Simulation summary

r²SCAN+rVV10 run on C15H14Cl2FNO3 in P-1 finished: unit cell volume = 739.4 Å³, number of atoms in the cell = 72
DFT-HSE06 run on Cd5HgS3Te3 in Cm finished: unit cell volume = 723.8 Å³, number of formula units Z = 2
PET-OMAD-S (machine-learned potential) run on MoP2 in C2/m finished: unit cell volume = 171.8 Å³, number of formula units Z = 4, volume per atom = 14.32 Å³
MACE-MPA-0 (machine-learned potential) run on Ti2MoGe2Si4 in C222 finished: unit cell volume (Z = 2) = 261.0 Å³
DFT-r2SCAN run on CaAlSb in I4/mmm finished: unit cell volume (Z = 4) = 304.3 Å³
DFT-r2SCAN run on SrMg2Bi2 in P-3m1 finished: unit cell volume (5 atoms) = 160.5 Å³
WC run on BaSnS3 in C2/m finished: unit cell volume = 547.9 Å³, number of atoms in the cell = 20, volume per atom = 27.39 Å³
DFT-PBE run on SrLi2Ga in R-3m finished: unit cell volume (hexagonal axes) = 293.8 Å³, number of formula units Z = 3